Calculated properties

formula & symmetry & theory & colour parameter L* & color coordinate a* & yellowness (b*) & CIELAB chroma C* \\
\hline
MgRuZn4 & Immm & DFT-r2SCAN & 75 & 0.00 & -3 & 3 \\